Computed values

Crystal	Symmetry	Theory	Formation energy [eV per atom]
Cs2Sn2Br5Cl	Pmc21, no. 26	rev-vdW-DF2	-1.57